Crystal, Space group, Functional, Result
K, Im-3m, PET-MAD-S 1.6 (machine-learned potential), volume of the unit cell 150.8 Å³; number of atoms in the cell 2
AmMn₃O₁₂Ra₄, R3̄m, r2SCAN+U, "volume of the unit cell (hexagonal axes, 60 atoms) 870.6 Å³"
Br₂HfS₂, C2/m, PET-OMat-S+D3(BJ) (machine-learned potential), volume of the unit cell (Z = 4) 505.9 Å³
Al₃Cd₃O₂SSb₃, Cm, r2SCAN+D3(BJ), volume of the unit cell (24 atoms) 565.5 Å³; volume per atom 23.56 Å³
Ga₂₄Nb₇Rh, P4/mmm, DFT-r2SCAN, volume of the unit cell 499.2 Å³; number of atoms in the cell 32; volume per atom 15.60 Å³
perovskite CdO₃Ti, Pnma, MACE-MPA-0+D3(BJ) (machine-learned potential), volume of the unit cell 222.6 Å³; number of formula units Z 4
Al₂LaLu₅O₁₂, Cm, DFT-PBEsol, volume of the unit cell (40 atoms) 508.0 Å³; volume per atom 12.70 Å³
AgBiCu23As7S32, Cm, r2SCANh, volume of the unit cell (Z = 2) 2369 Å³